Simulation summary

With r²SCAN+rVV10, we obtain for Hf3Te2 (I4/mmm, no. 139) a unit cell volume of 248.0 Å³, a number of formula units Z of 2 and a volume per atom of 24.80 Å³.

Calculations on Ca4Pd4AlCd (Pmmm, no. 47) with PET-OMat-S (machine-learned potential) yield a unit cell volume (10 atoms) of 227.7 Å³.

With MACE-MPA-0 (machine-learned potential), we obtain for Sc6Sn2C (P-3m1) a unit cell volume of 187.1 Å³ and a number of atoms in the cell of 9.

With PET-OMAD-S (machine-learned potential), we obtain for CdP2 (I4_122, no. 98) a unit cell volume (12 atoms) of 261.3 Å³.

With GGA-PBEsol, we obtain for Ti2NbAl9 (Immm, no. 71) a unit cell volume (Z = 2) of 374.4 Å³ and a volume per atom of 15.60 Å³.

With GGA-PBE, we obtain for zinc-blende SnGe a unit cell volume of 241.6 Å³, a number of formula units Z of 4 and a volume per atom of 30.19 Å³.

With r²SCAN, we obtain for La3Mg2Ga9 (Immm, no. 71) a unit cell volume (28 atoms) of 588.6 Å³.

With rev-vdW-DF2, we obtain for Ti2V2SSe7 (P3m1, no. 156) a unit cell volume of 247.6 Å³, a number of formula units Z of 1 and a volume per atom of 20.64 Å³.